DFT results

Formula	Space group	Theory	Remark	Result
WTe2	Pmn21	optB86b-vdW	-	net moment 0.00 μB/formula unit
alpha-manganese selenide	-	r2SCAN meta-GGA	-	total magnetic moment per formula unit 0.00 μB
cubic magnesium iron carbide (MgFe₃C)	Pm3̄m, no. 221	DFT-LDA	another spin order may be lower	total spin moment per formula unit 3.98 μB
monoclinic thallium gallium disulfide (TlGaS₂)	C2/c, no. 15	HSE06 hybrid DFT	-	total spin moment per formula unit 0.00 μB
KCoCl3	P63/mmc	vdW-DF2	other calculations of this phase find no net moment	net magnetic moment per f.u. 2.99 μ_B
rhombohedral manganese rhenium technetium oxide (Mn₂ReTcO₆)	R3, no. 146	r2SCAN+U	-	magnetic moment 0.00 μB/formula unit
orthorhombic intermetallic Fe₉Ga₇	Cmmm, no. 65	r2SCAN meta-GGA	-	M_tot 0.00 μB per formula unit
cubic barium digermanide (BaGe₂)	Fd3̄m, no. 227	r2SCAN meta-GGA	-	total magnetic moment 0.00 μB per formula unit
orthorhombic intermetallic Zr₂Al₃	Fdd2, no. 43	r2SCAN meta-GGA	-	magnetic moment 0.00 μB/formula unit
tetragonal gallium tungsten nitride (Ga₂WN₄)	P4̄2m, no. 111	r2SCAN meta-GGA	-	M_tot 0.00 μB per formula unit
monoclinic copper niobium oxide (CuNb₃O₈)	P2₁/c, no. 14	GGA-PBEsol	-	magnetic moment per formula unit 0.00 μB
UPb2	Cmmm	GGA-PBEsol	another spin order may be lower	total magnetic moment 2.73 μB per formula unit